r²SCAN predicts that manganese iron aluminum oxide (Mn4FeAl2O) (#164) (remark: doubtful) has a cell volume V of 108.5 Å³, a number of formula units Z of 1 and a volume per atom of 13.57 Å³. r²SCAN predicts that copper scandium gallium oxide (Cu2ScGaO4) (#164) has a unit cell volume (8 atoms) of 94.45 Å³. r²SCAN gives zinc beryllium telluride (Zn2Be3Te5) (#4) a unit cell volume of 497.0 Å³ and a number of atoms in the cell of 20. r²SCAN gives Nb10PdPt (C2/m) a unit cell volume of 418.0 Å³, a number of formula units Z of 2 and a volume per atom of 17.41 Å³. GGA-PBEsol predicts that Cd5SeS2Te2 (#8) has a cell volume of 578.5 Å³, a number of formula units Z of 2 and a volume per atom of 28.93 Å³. r2SCAN+SOC predicts that Hf3Si5Ge (C2) has a volume of the unit cell of 292.4 Å³ and a number of atoms in the cell of 18. SevenNet-0 (machine-learned potential) predicts that Fe3Al2 intermetallic (#43) has a volume of the conventional unit cell of 489.4 Å³, a number of formula units Z of 8 and a volume per atom of 12.24 Å³. r²SCAN predicts that Y3CuO (Cmcm) has a cell volume of 407.6 Å³ and a number of formula units Z of 4. r2SCAN+U gives CuScO3 (R3c) a unit cell volume (hexagonal axes) of 313.5 Å³ and a number of formula units Z of 6. r2SCAN-L predicts that zirconium ruthenium cobalt silicide (ZrRuCoSi2) (#119) has a unit-cell volume (Z = 2) of 145.4 Å³ and a volume per atom of 14.54 Å³. GFN1-xTB (tight binding) predicts that B4NPAs2 (#160) has a conventional cell volume (hexagonal axes, Z = 3) of 266.4 Å³. LDA predicts that Mg6BiSbN (F-43m) has a unit cell volume of 700.6 Å³ and a number of formula units Z of 4. PET-MAD-S 1.6 (machine-learned potential) gives Ag2CdSnS3Se (Cm) a conventional cell volume (Z = 2) of 405.5 Å³. r²SCAN predicts that ScAu2In intermetallic (#63) has a volume of the conventional unit cell (16 atoms) of 320.2 Å³. LDA gives lanthanum platinum oxide (LaPtO) (#63) a unit cell volume of 223.6 Å³ and a number of atoms in the cell of 12. rVV10 predicts that CuZnI3Br (#1) has a unit cell volume of 198.8 Å³ and a number of atoms in the cell of 6.